Computed values

| formula | symmetry | functional | unit cell volume (24 atoms) [Å³] | volume per atom [Å³] |
|---|---|---|---|---|
| Zn$_2$AlNO$_2$ | Cmc2$_1$, orthorhombic | HSE06 | 272.2 | 11.34 |